Computed values

[rVV10] anti-ReO3 Cu₃N: cell volume V (4 atoms) = 57.16 Å³
[HSE06] Ag₄LiH₅ (space group No. 87): cell volume V = 222.4 Å³, number of atoms in the cell = 20
[r²SCAN] Lu2MoO5 (space group P-1): cell volume V = 595.2 Å³, number of atoms in the cell = 48, volume per atom = 12.40 Å³
[PBEsol] beta-MnO₂ (space group No. 136): cell volume V = 54.22 Å³, number of formula units Z = 2